Experimental results

compound & method & Sommerfeld coefficient [mJ/(mol K²)] \\
\hline
Re (hcp) & experiment & 2.4 \\
Ba & experiment & 2.7 \\
Cu (1 to 20 K) & experiment & 0.73 \\
LaNi5 (polycrystal) & experiment & 36 \\
NbB2 & experiment & 2.4 \\
Ti0.25Nb0.75 (normal state) & experiment & 10 \\
Sb & experiment & 0.12 \\
UAl2 & experiment & 142 \\
Mo6Se8 (ceramic, Chevrel phase, nominal Mo6.3Se8 sample) & experiment & 48 \\
Nb0.118Mo0.313Ru0.398Rh0.071Pd0.100 (P63/mmc, hcp) & experiment & 3.4 \\
CeCoSi3 (I4mm, BaNiSn3 type) & experiment & 37 \\
YbInCu4 (F-43m, C15b (AuBe5 type), low-temperature phase below valence transition) & experiment & 50 \\
ZrZn2 (amorphous, as-sputtered, sample 47) & experiment & 15 \\
TiC (Fm-3m, B1 (NaCl type)) & experiment & 0.51 \\
Ga & experiment & 0.6 \\
ZrV2 (Laves phase) & experiment & 50 \\